Calculated properties

Calculations on BeHf in Cmcm with SCAN yield a cell volume V of 121.3 Å³ and a number of atoms in the cell of 8.